Computed values

With r2SCAN+U, we obtain for Rb₃CoF₆ (rubidium hexafluorocobaltate(III)) in Fm-3m, No. 225 (no spin) an E_f of -2.7 eV per atom.
With PBEsol, we obtain for the AgSn₃P₄ (210) surface in Pm-3m, No. 221 a surface energy γ of 0.6 J/m2.
Calculations on Rb4Co3FeO8 in P4mm with r2SCAN+U yield a magnetic moment of 0.1 μ_B/atom.
With G0W0 from HSE06, we obtain for β-BaZn₂As₂ in I4/mmm, No. 139 (start: HSE06) a smallest direct quasiparticle gap from G0W0 on top of HSE06 of 1.04 eV and an E_g^dir − E_g (HSE06+G0W0) of 0.44 eV.